[DFT-LDA] CuAl2O4 (space group #227): magnetic moment per formula unit = 1.01 μB
[r2SCAN meta-GGA] LiNi3O4 (space group #221): magnetic moment per formula unit = 0.00 μB
[r2SCAN meta-GGA] RbBi4Cu3W8O32 (space group #2): total magnetic moment = 0.00 μB per formula unit
[r²SCAN+U] CaMoF6 (space group #148) (remark: the magnetic order is undecided): magnetic moment = 2.0 μB/formula unit
[r2SCAN meta-GGA] Sc2HfZr5 (space group #107): net magnetic moment per formula unit = 0.00 μB
[r²SCAN+rVV10] ScPt2Si (space group #63): total magnetic moment per formula unit = 0.00 μB
[r2SCAN meta-GGA] Th2Co2AlC (space group #71): total spin moment = 0.00 μB/formula unit
[rev-vdW-DF2] Mn2Co3Al (space group #65): magnetic moment = 8.04 μB per formula unit
[r2SCAN meta-GGA] Cu2GeO3 (space group #2): magnetic moment = 0.00 μB/formula unit
[GGA-PBEsol] cementite-type Fe3B: magnetic moment = 5.02 μB/formula unit
[r2SCAN meta-GGA] Cu2ZnSiSe3S (space group #1): total magnetic moment = 0.00 μB/formula unit
[r²SCAN+rVV10] Sb4AsTe7 (space group #164): net magnetic moment = 0.00 μB per formula unit
[r²SCAN+rVV10] PbZnH6F12 (space group R-3): magnetic moment = 0.00 μB per formula unit
[GGA-PBEsol] CrTaSe2Te2 (space group #187) (remark: not the ground state): net moment = 1.88 μB per formula unit
[r²SCAN+rVV10] Mn3InGaAs4 (space group #65): net magnetic moment per formula unit = 2.99 μB
[mBEEF] CeZnPO (space group R-3m) (remark: other calculations of this phase find no net moment): net moment = 1.0 μB per formula unit